Calculated properties

At the GFN1-xTB (tight binding) level, MoNbSe₄ [P6̄m2, No. 187] (remark: doubtful: it relaxed to a cell whose proportions differ from the given one's by over 8%) shows a unit cell volume of 111.2 Å³, a number of atoms in the cell of 6 and a volume per atom of 18.54 Å³. According to DFT-PBEsol, InLa₄RbTe₄ [P2/m, No. 10] has a unit cell volume of 710.6 Å³, a number of formula units Z of 2 and a volume per atom of 35.53 Å³. According to hybrid DFT (HSE06), PbSnCs₄Sb₄ [I222, No. 23] has a unit cell volume (Z = 2) of 977.6 Å³. According to PET-OMat-S (machine-learned potential), MgPbSeTe [R3m, No. 160] has a unit cell volume (hexagonal axes, 12 atoms) of 337.7 Å³. At the hybrid DFT (HSE06) level, MgBa₂SeO₆ [Fm3̄m, No. 225] shows a unit cell volume of 501.1 Å³ and a number of atoms in the cell of 40. According to r²SCAN+rVV10, UCe₂Cs₃S₆ [C2/m, No. 12] has a unit cell volume (Z = 2) of 749.3 Å³. According to DFT (r2SCAN), WMgSrBaO₆ [F4̄3m, No. 216] has a unit cell volume (40 atoms) of 515.2 Å³. According to DFT-PBE, Co₆LiGe₄P₂ [P6/mmm, No. 191] has a unit cell volume (Z = 1) of 161.1 Å³. At the PBE0 level, Heusler MnRh₂Ge shows a unit cell volume of 220.3 Å³ and a number of formula units Z of 4. At the DFT-PBEsol level, AlInO₃ [R3c, No. 161] shows a unit cell volume (hexagonal axes, Z = 6) of 307.6 Å³. According to hybrid DFT (HSE06), Sr₂AsCl [R3̄m, No. 166] has a unit cell volume (hexagonal axes) of 378.8 Å³, a number of formula units Z of 3 and a volume per atom of 31.57 Å³. At the PET-OMat-S (machine-learned potential) level, MnTiPb₂O₆ [P4/mmm, No. 123] shows a unit cell volume (Z = 1) of 122.5 Å³ and a volume per atom of 12.25 Å³.